{"formula": "trigonal TiSSe", "sg": "P3m1", "xc": "r2SCAN+rVV10", "volume of the unit cell [Å³]": 62.10, "number of atoms in the cell": 3}
{"formula": "orthorhombic BeSiN2", "sg": "Pna21", "xc": "MACE-MPA-0 (machine-learned potential)", "unit-cell volume [Å³]": 136.2, "number of formula units Z": 4}
{"formula": "triclinic CuZnW2O8", "sg": "P-1", "xc": "r2SCAN", "unit cell volume [Å³]": 263.8, "number of formula units Z": 2}
{"formula": "hexagonal HfIrSi", "sg": "P-62m", "xc": "PBEsol", "cell volume V [Å³]": 139.0, "number of atoms in the cell": 9}
{"formula": "monoclinic InGaAl6As8", "sg": "Cm", "xc": "SevenNet-l3i5+D3(BJ) (machine-learned potential)", "volume of the conventional unit cell [Å³]": 752.3, "number of formula units Z": 2, "volume per atom [Å³]": 23.51}
{"formula": "trigonal SnSc4Te7", "sg": "P-3m1", "xc": "vdW-DF2", "unit cell volume (12 atoms) [Å³]": 409.0}
{"formula": "ScHfP2", "sg": "R-3m", "xc": "r2SCAN", "volume of the conventional unit cell (hexagonal axes, 12 atoms) [Å³]": 218.6, "volume per atom [Å³]": 18.22}
{"formula": "211 MAX phase chromium aluminum carbide", "xc": "r2SCAN", "cell volume V (8 atoms) [Å³]": 90.16}
{"formula": "rhombohedral GeI3", "sg": "R-3", "xc": "rev-vdW-DF2", "volume of the unit cell (hexagonal axes) [Å³]": 1017, "number of atoms in the cell": 24}
{"formula": "Sc3InAlN5", "sg": "Imm2", "xc": "PET-OMAD-S (machine-learned potential)", "unit-cell volume [Å³]": 218.2, "number of formula units Z": 2}
{"formula": "rhombohedral Ba2InAl", "sg": "R3m", "xc": "PBEsol", "unit cell volume (hexagonal axes) [Å³]": 510.8, "number of formula units Z": 3}
{"formula": "cubic Ba2LuAsO6", "sg": "Fm-3m", "xc": "LDA", "unit cell volume (Z = 4) [Å³]": 521.7, "volume per atom [Å³]": 13.04}
{"formula": "tetragonal PtPd2Cd", "sg": "P4/mmm", "xc": "rev-vdW-DF2", "volume of the unit cell (Z = 1) [Å³]": 64.94}
{"formula": "monoclinic ordered PdNiSi0.5Ge1.5", "sg": "Pm", "xc": "r2SCAN", "unit cell volume [Å³]": 115.4, "number of atoms in the cell": 8}
{"formula": "MAX-phase Ti2GaN", "xc": "r2SCAN", "volume of the unit cell [Å³]": 103.7, "number of formula units Z": 2}
{"formula": "tetragonal CoPd3Ni4", "sg": "P4/mmm", "xc": "PBEsol", "volume of the unit cell [Å³]": 96.68, "number of atoms in the cell": 8}
{"formula": "Mg3ZnSe4", "sg": "Cmmm", "xc": "PBEsol", "cell volume [Å³]": 316.4, "number of atoms in the cell": 16, "volume per atom [Å³]": 19.78}
{"formula": "triclinic CaInAlCl5F", "sg": "P1", "xc": "LDA", "cell volume [Å³]": 210.5, "number of atoms in the cell": 9}
{"formula": "rhombohedral BaRhZnGa", "sg": "R3m", "xc": "r2SCAN", "volume of the conventional unit cell (hexagonal axes, 12 atoms) [Å³]": 286.8}
{"formula": "rhombohedral ordered Sc0.6Ga0.4N", "sg": "R-3m", "xc": "PBEsol", "unit cell volume (hexagonal axes) [Å³]": 314.8, "number of atoms in the cell": 30, "volume per atom [Å³]": 10.49}
{"formula": "hexagonal lead telluride", "sg": "P63/mmc", "xc": "PBEsol", "cell volume [Å³]": 135.9, "number of atoms in the cell": 4}
{"formula": "Sr6ZnGa2", "sg": "Immm", "xc": "r2SCAN", "unit cell volume (Z = 4) [Å³]": 1388}
{"formula": "hexagonal tantalum carbide", "sg": "P63mc", "xc": "PBE", "cell volume [Å³]": 112.7, "number of atoms in the cell": 8}
{"formula": "tetragonal Li2MgZn2", "sg": "P41212", "xc": "r2SCAN", "volume of the unit cell (20 atoms) [Å³]": 313.0}
{"formula": "orthorhombic In3AuP4", "sg": "Pmmm", "xc": "PET-MAD-S 1.6 (machine-learned potential)", "unit cell volume [Å³]": 166.2, "number of atoms in the cell": 8}
{"formula": "La6O8(O2)", "sg": "C2/m", "xc": "r2SCAN", "unit cell volume [Å³]": 525.8, "number of atoms in the cell": 32}
{"formula": "Au2TaNbS6", "sg": "Pmc21", "xc": "MACE-MPA-0 (machine-learned potential)", "remark": "doubtful: it relaxed to a cell whose proportions differ from the given one's by over 8%", "unit cell volume (20 atoms) [Å³]": 462.7, "volume per atom [Å³]": 23.13}
{"formula": "rhombohedral zinc cyanamide", "sg": "R-3m", "xc": "HSE06", "cell volume V (hexagonal axes, Z = 3) [Å³]": 129.2, "volume per atom [Å³]": 10.77}
{"formula": "BeZnGe2P2As2", "sg": "P1", "xc": "r2SCAN", "unit cell volume (Z = 1) [Å³]": 158.8}
{"formula": "Hf5NiSn3", "sg": "P63/mcm", "xc": "r2SCAN", "volume of the unit cell (18 atoms) [Å³]": 364.9}
{"formula": "orthorhombic In3P2Sb", "sg": "Imm2", "xc": "PET-OMat-S (machine-learned potential)", "volume of the unit cell (Z = 2) [Å³]": 353.8, "volume per atom [Å³]": 29.49}
{"formula": "orthorhombic CdGaNO", "sg": "Pca21", "xc": "HSE06", "volume of the conventional unit cell (Z = 4) [Å³]": 214.8, "volume per atom [Å³]": 13.43}